{"compound": "Ba2MgAsP", "space_group": "Cmc2_1, no. 36", "method": "r²SCAN+rVV10", "maximum phonon wavenumber [cm-1]": 319, "maximum longitudinal phonon frequency at the Gamma point [cm-1]": 319, "phonon band centre [cm-1]": 146, "first-moment Debye temperature [K]": 280, "largest phonon band gap [cm-1]": 6, "E_ZPE [meV per atom]": 27.2}
{"compound": "ordered AgSn0.5Ge0.5S2", "space_group": "Pmn2_1, no. 31", "method": "DFT-r2SCAN", "maximum phonon wavenumber [cm-1]": 408, "maximum longitudinal phonon frequency at the Gamma point [cm-1]": 405, "phonon band centre [cm-1]": 168, "first-moment Debye temperature [K]": 323, "largest phonon band gap [cm-1]": 67, "E_ZPE [meV per atom]": 31.3}
{"compound": "ErAgTe2", "space_group": "P-421m", "method": "r²SCAN+rVV10", "maximum phonon wavenumber [cm-1]": 168, "maximum longitudinal phonon frequency at the Gamma point [cm-1]": 168, "phonon band centre [cm-1]": 94, "first-moment Debye temperature [K]": 180, "largest phonon band gap [cm-1]": 0, "E_ZPE [meV per atom]": 17.4}
{"compound": "Co2ZrAl", "space_group": "Fm-3m", "method": "DFT-r2SCAN", "maximum phonon wavenumber [cm-1]": 355, "phonon band centre [cm-1]": 218, "first-moment Debye temperature [K]": 418, "largest phonon band gap [cm-1]": 30, "E_ZPE [meV per atom]": 40.5, "specific heat at constant volume at 298 K [kJ/(kg K)]": 0.383}
{"compound": "bixbyite-type Tb2O3", "method": "DFT-r2SCAN", "maximum phonon wavenumber [cm-1]": 601, "maximum longitudinal phonon frequency at the Gamma point [cm-1]": 601, "phonon band centre [cm-1]": 302, "first-moment Debye temperature [K]": 580, "largest phonon band gap [cm-1]": 44, "E_ZPE [meV per atom]": 56.2}
{"compound": "MgAuGa", "space_group": "P-62m, no. 189", "method": "DFT-r2SCAN", "maximum phonon wavenumber [cm-1]": 244, "phonon band centre [cm-1]": 139, "first-moment Debye temperature [K]": 266, "largest phonon band gap [cm-1]": 15, "E_ZPE [meV per atom]": 25.8, "specific heat at constant volume at 298 K [kJ/(kg K)]": 0.246}
{"compound": "Cu3Zn(OH)6Cl2", "space_group": "R-3m", "method": "DFT-r2SCAN", "maximum phonon wavenumber [cm-1]": 3541, "maximum longitudinal phonon frequency at the Gamma point [cm-1]": 3541, "phonon band centre [cm-1]": 762, "first-moment Debye temperature [K]": 1461, "largest phonon band gap [cm-1]": 2457, "E_ZPE [meV per atom]": 141.7}
{"compound": "GaOCl", "space_group": "Pmmn, no. 59", "method": "r²SCAN+rVV10", "maximum phonon wavenumber [cm-1]": 748, "phonon band centre [cm-1]": 296, "first-moment Debye temperature [K]": 568, "largest phonon band gap [cm-1]": 0, "E_ZPE [meV per atom]": 55.1, "specific heat at constant volume at 298 K [kJ/(kg K)]": 0.509}
{"compound": "Lu2MnSe4", "space_group": "Fd-3m", "method": "r²SCAN+rVV10", "maximum phonon wavenumber [cm-1]": 239, "maximum longitudinal phonon frequency at the Gamma point [cm-1]": 238, "phonon band centre [cm-1]": 134, "first-moment Debye temperature [K]": 257, "largest phonon band gap [cm-1]": 27, "E_ZPE [meV per atom]": 24.9}
{"compound": "BiScIn2O6", "space_group": "R3, no. 146", "method": "DFT-r2SCAN", "maximum phonon wavenumber [cm-1]": 604, "maximum longitudinal phonon frequency at the Gamma point [cm-1]": 604, "phonon band centre [cm-1]": 301, "first-moment Debye temperature [K]": 578, "largest phonon band gap [cm-1]": 17, "E_ZPE [meV per atom]": 56.0}
{"compound": "Magnéli phase V5O9", "method": "r²SCAN+U", "remark": "may be too low, without LO-TO splitting", "maximum phonon wavenumber [cm-1]": 735}
{"compound": "Ag2Ga2TeS3", "space_group": "C2", "method": "DFT-r2SCAN", "maximum phonon wavenumber [cm-1]": 371, "maximum longitudinal phonon frequency at the Gamma point [cm-1]": 371, "phonon band centre [cm-1]": 170, "first-moment Debye temperature [K]": 327, "largest phonon band gap [cm-1]": 44, "E_ZPE [meV per atom]": 31.7}